Calculated properties

According to HSE06, monoclinic GaCd2AgS4 in Cm has a highest vibration at Γ, without the longitudinal shift, in HSE06 of 365 cm⁻¹, a strength of the strongest infrared line in HSE06 of 251 km/mol per formula unit, a strength per volume of all the infrared lines in HSE06 of 11.46 km/mol per Å³ and a share of the strongest infrared line in the strength of all, in HSE06 of 12 %.